Computed values

With r2SCAN+U, we obtain for RbTlUBr6 (space group P-31c) an other spins edge below the valence band top of 0.67 eV and an other spins edge above the conduction band bottom of 0.98 eV.

With MACE-MPA-0 (machine-learned potential), we obtain for Sb_P (4-fold site) in Ca2Pt7GaP3 (space group F222) (substitution level 1/12) a substitution energy of 1.39 eV.

With rVV10, we obtain for a 2D sheet of tin(II) selenide (SnSe) (space group P21/m) (2-layer-thick film) (remark: doubtful: the cells may differ in a second way, such as a distortion that only some of them made, so their differences needn't come from the stated change) a cleavage energy of 0.48 J/m².

Calculations on ScGa2AlN4 (space group Pmm2) (+3% uniaxial deformation along [100], cell otherwise fixed) with GGA-PBEsol yield a calculated band gap of 2.31 eV.